Simulation summary

Calculations on Cl₈Fr₃Mn₂Na in P3̄m1, no. 164 with r2SCAN+U+rVV10 yield a unit-cell volume of 454.2 Å³ and a number of atoms in the cell of 14.

Calculations on MgBe2P2 in P-3m1 with SCAN yield a unit-cell volume (5 atoms) of 70.80 Å³ and a volume per atom of 14.16 Å³.